DFT results

Compound  Symmetry  Method  Result
Fr2PaF6  P-3m1  DFT-r2SCAN  magnetisation 0.058 T
Sr4RhTi3O12  C2/m  DFT-r2SCAN  magnetisation 0.049 T; spin polarisation at Fermi level -100 %
V2(PO4)(P2O7)  P-1  r2SCAN+U  magnetisation 0.18 T
Sc5IrBi2  Pnma  DFT-r2SCAN  magnetisation 0.056 T; spin polarisation at Fermi level 22 %